[r²SCAN+rVV10] TlNbF6 (R-3): total magnetic moment = 0.00 μB per formula unit
[r2SCAN meta-GGA] ABW-type RbAlSiO₄: total spin moment per formula unit = 0.00 μB
[DFT (PBE)] BaMnPbAs (No. 44): total magnetic moment = 0.00 μB per formula unit
[HSEsol] Cs₂Te₅ (No. 63): net magnetic moment = 0.00 μB per formula unit
[r²SCAN+rVV10] CsAuBr₂Cl (No. 139): net moment = 0.00 μB/formula unit
[r2SCAN meta-GGA] AgBiPdF₆ (No. 102): magnetic moment = 0.00 μB per formula unit
[HSE06 hybrid DFT] SrEuCu₄O₈ (No. 119): net magnetic moment = 7.0 μB/formula unit
[WC] RhCo₂ (No. 12): magnetic moment = 4.02 μB/formula unit
[rVV10] NbFeS₅ (No. 11) (remark: doubtful: the cell's symmetry or starting geometry may have kept it from a lower structure; other calculations of this phase find no net moment): total magnetic moment = 0.54 μB/formula unit
[r²SCANh] Cr₂V₂O₂(BO₄)(PO₄) (No. 5): magnetic moment = 0.00 μB per formula unit
[r²SCAN+U] Ag₂FeO₃ (No. 12): magnetic moment = 0.00 μB/formula unit
[r2SCAN meta-GGA] Sr₄Zn₃Si₅ (No. 187): total magnetic moment = 0.00 μB per formula unit
[DFT (PBEsol)] LiFe₆Si₄ (No. 166) (remark: another spin order may be lower): total magnetic moment = 8.93 μB/formula unit
[r²SCANh] LuSeF (No. 11): total magnetic moment = 0.00 μB/formula unit
[r2SCAN meta-GGA] GdY₆ScSi₈O₂₈ (No. 1) (remark: the magnetic order is undecided): magnetic moment = 7.00 μB per formula unit
[RS-DDH] C₁₈H₁₉Br₂FeN₆O₃S₂ (No. 9) (remark: another spin order may be lower): net moment = 5.00 μB/formula unit
[r2SCAN meta-GGA] C14 NbMn₂: net magnetic moment = 0.00 μB/formula unit
[r²SCAN+U] CaV₃O₆ (No. 137): net magnetisation per formula unit = 5.0 μB
[DFT (PBE)] K₂Cu₂TiS₄ (No. 134): net magnetisation per formula unit = 0.00 μB
[r2SCAN meta-GGA] NaLiO (No. 215): magnetic moment = 0.00 μB/formula unit
[HSE06 hybrid DFT] RaSiF₆ (No. 166): magnetic moment = 0.00 μB/formula unit
[LAK] FeSe (No. 67): total magnetic moment = 0.00 μB per formula unit
[r²SCAN+SOC] Fe₆GaTl (No. 123) (remark: another spin order may be lower): magnetic moment per formula unit = 15.42 μB
[r2SCAN meta-GGA] VCoSi (Pnma): magnetic moment per formula unit = 0.00 μB